DFT results

crystal	symmetry	system	method	frequency below which heat is carried (50%) [cm-1]	frequency below which heat is carried (90%) [cm-1]
monoclinic CrCl<sub>3</sub>	-	at 300 K	r²SCAN+U+rVV10	64	156
α-MnMoO4-type CrVO<sub>4</sub>	-	at 300 K	r²SCAN+U	74	218
Zr<sub>2</sub>Al<sub>4</sub>C<sub>5</sub>	R-3m	at 300 K	DFT-r2SCAN	157	342
NiAs-type MgSe	P6<sub>3</sub>/mmc	at 300 K	DFT-r2SCAN	93	181
Mg2(SeO3)F2	Pnma	at 600 K	DFT-r2SCAN	72	254
sodalite-type Sr<sub>4</sub>Al<sub>6</sub>O<sub>12</sub>Se	-	at 300 K	DFT-r2SCAN	98	485
GeP<sub>2</sub>Se<sub>6</sub>	R3	at 600 K	r²SCAN+rVV10	33	63
CuIn4AlSe8	P-42m	at 300 K	r²SCAN+rVV10	28	61
TiCoRuAl	F-43m	at 300 K	DFT-r2SCAN	139	255
BaCaZnAs<sub>2</sub>	Cmc2<sub>1</sub>	at 600 K	r²SCAN+rVV10	43	127
Y<sub>4</sub>C<sub>7</sub>	P2<sub>1</sub>/c	at 300 K	DFT-r2SCAN	65	147
CeTeCl	P4/nmm	at 600 K	r²SCAN+rVV10	65	185
HfSe<sub>2</sub>	R-3m	at 600 K	r²SCAN+rVV10	35	93
LiGaS<sub>2</sub>	Pna2<sub>1</sub>	at 600 K	DFT-r2SCAN	53	117
BSe	R-3m	at 300 K	r²SCAN+rVV10	112	196
Zn<sub>2</sub>GaCr<sub>3</sub>Te<sub>8</sub>	R-3m	at 600 K	r²SCAN+rVV10	31	78
NiMnTeO6	P42nm	at 600 K	r²SCAN+U	93	191
MgNiSnO<sub>4</sub>	Imma	at 600 K	r²SCAN+U	65	168
ordered Sr<sub>0.5</sub>Ca<sub>0.5</sub>Te	R-3m	at 600 K	r²SCAN+rVV10	55	93
RbMnP	P4/nmm	at 600 K	r²SCAN+rVV10	48	122
Cu2HgSnSe4	Pmn21	at 300 K	r²SCAN+rVV10	22	84
AuGaSe<sub>2</sub>	P4<sub>2</sub>/m	at 300 K	r²SCAN+rVV10	30	115
WMoTe2Se2	P-6m2	at 600 K	r²SCAN+rVV10	63	102
CaTeO<sub>3</sub>	P2<sub>1</sub>	at 300 K	DFT-r2SCAN	28	94